Computed values

When the Si dimer terminated by F on the left atom and Br on the right at a strain of +1.5% is calculated with r2SCAN ΔSCF with a full core hole, the Si 2p shift of the right atom is 0.65 eV.
When tetragonal LaNiNH (P4_2/mmc) is calculated with r²SCAN, the magnetic moment is 0.00 μB/atom.